Simulation summary

* Na3Ni(CO3)(PO4) (P21/m), at 300 K: r²SCAN+U third-order force as a percentage of the second-order force for classical thermal displacements 15
* Cl9Cs3Sc2 (R-3c), at 300 K: r²SCAN+rVV10 third-order force as a percentage of the second-order force for classical thermal displacements 23, Γ_4ph as a percentage of Γ_total for heat-carrying phonons 15, percentage contribution of tunneling to thermal conductivity 22
* BaCa4Cu2N4 (P4/ncc), at 300 K: r²SCAN third-order force as a percentage of the second-order force for classical thermal displacements 19, Γ_4ph as a percentage of Γ_total for heat-carrying phonons 5, percentage contribution of tunneling to thermal conductivity 10
* CoO6TeTi (P-31c), at 600 K: r²SCAN+U third-order force as a percentage of the second-order force for classical thermal displacements 18, Γ_4ph as a percentage of Γ_total for heat-carrying phonons 10, percentage contribution of tunneling to thermal conductivity 16
* GeTe2F12 (Pnnm), at 300 K: r²SCAN+rVV10 third-order force as a percentage of the second-order force for classical thermal displacements 16, Γ_4ph as a percentage of Γ_total for heat-carrying phonons 20, percentage contribution of tunneling to thermal conductivity 49
* Bi2In2Te5 (P-3m1), at 300 K: r²SCAN+rVV10 third-order force as a percentage of the second-order force for classical thermal displacements 26, Γ_4ph as a percentage of Γ_total for heat-carrying phonons 26, percentage contribution of tunneling to thermal conductivity 19
* Er(SeO3)Cl (Pnma), at 600 K: r²SCAN third-order force as a percentage of the second-order force for classical thermal displacements 22, Γ_4ph as a percentage of Γ_total for heat-carrying phonons 33, percentage contribution of tunneling to thermal conductivity 28
* strontium zincate (R-3m), at 600 K: r²SCAN third-order force as a percentage of the second-order force for classical thermal displacements 28, Γ_4ph as a percentage of Γ_total for heat-carrying phonons 23, percentage contribution of tunneling to thermal conductivity 4
* Ba2CaSi4B2O14 (I-42m), at 600 K: r²SCAN third-order force as a percentage of the second-order force for classical thermal displacements 18, Γ_4ph as a percentage of Γ_total for heat-carrying phonons 20, percentage contribution of tunneling to thermal conductivity 60
* O7SrV2Zn (P2_1/c), at 300 K: r²SCAN third-order force as a percentage of the second-order force for classical thermal displacements 15, Γ_4ph as a percentage of Γ_total for heat-carrying phonons 13, percentage contribution of tunneling to thermal conductivity 25
* Ru2Si (Pnma), at 300 K: r²SCAN third-order force as a percentage of the second-order force for classical thermal displacements 15, Γ_4ph as a percentage of Γ_total for heat-carrying phonons 5, percentage contribution of tunneling to thermal conductivity 3
* Ba3Fe2O6 (I4/mmm), at 600 K: r²SCAN+U third-order force as a percentage of the second-order force for classical thermal displacements 24, Γ_4ph as a percentage of Γ_total for heat-carrying phonons 9, percentage contribution of tunneling to thermal conductivity 19
* calcium indium oxide (Pnma), at 300 K: r²SCAN third-order force as a percentage of the second-order force for classical thermal displacements 16, Γ_4ph as a percentage of Γ_total for heat-carrying phonons 20, percentage contribution of tunneling to thermal conductivity 15
* Ba2ClInO3 (P4/nmm), at 300 K: r²SCAN third-order force as a percentage of the second-order force for classical thermal displacements 18, Γ_4ph as a percentage of Γ_total for heat-carrying phonons 16, percentage contribution of tunneling to thermal conductivity 13
* Sr3Y2UP6 (C2/m), at 300 K: r²SCAN+rVV10 third-order force as a percentage of the second-order force for classical thermal displacements 16, Γ_4ph as a percentage of Γ_total for heat-carrying phonons 4, percentage contribution of tunneling to thermal conductivity 2
* MnNiSe2 (P-3m1), at 600 K: r²SCAN third-order force as a percentage of the second-order force for classical thermal displacements 30, Γ_4ph as a percentage of Γ_total for heat-carrying phonons 22, percentage contribution of tunneling to thermal conductivity 14